Simulation summary

| Crystal | Symmetry | Method | Result |
|---|---|---|---|
| Sn₅Ga₂Ti₄Ge | Cm | r2SCAN | unit cell volume 459.3 Å³; number of atoms in the cell 24 |
| low cristobalite (silica) | - | PBE | unit cell volume 183.4 Å³; number of formula units Z 4 |
| Pd₅Ir₄ | I4/mmm | HSEsol | unit cell volume 251.7 Å³; number of atoms in the cell 18 |
| AgMgLaSr | F4̄3m | r2SCAN | unit cell volume 494.4 Å³; number of formula units Z 4 |
| Hf₃Te | I4̄ | HISS | unit cell volume 701.8 Å³; number of formula units Z 8 |
| tantalum phosphide | I4₁md | PET-OMat-S (machine-learned potential) | unit cell volume (8 atoms) 127.5 Å³ |
| Mo₃AlN₅ | C222₁ | r2SCAN | unit cell volume (72 atoms) 725.0 Å³ |
| MgLi₂GeSe₄ | I4̄ | r2SCAN | unit cell volume (16 atoms) 390.7 Å³ |
| SnZrHf₂Se₈ | I4̄2m | MACE-MPA-0+D3(BJ) (machine-learned potential) | unit cell volume 565.0 Å³; number of formula units Z 2 |
| PtPd | R3̄m | PBEsol | unit cell volume (hexagonal axes, 12 atoms) 177.3 Å³ |
| Lu₆YO₁₂H₃ | P6̄ | r2SCAN | unit cell volume (22 atoms) 269.7 Å³ |
| NbW | Cmmm | r2SCAN | unit cell volume (Z = 2) 67.00 Å³; volume per atom 16.75 Å³ |
| titanium monosulfide | I4₁md | SevenNet-0 (machine-learned potential) | unit cell volume 119.1 Å³; number of formula units Z 4 |
| yuanjiangite (SnAu) | - | PBE | unit cell volume 96.49 Å³; number of formula units Z 2 |
| LuLiO₂ | I4₁/amd | r2SCAN | unit cell volume (Z = 4) 189.3 Å³ |
| CdIr₂Ca₂ | Immm | r2SCAN | unit cell volume 217.8 Å³; number of formula units Z 2 |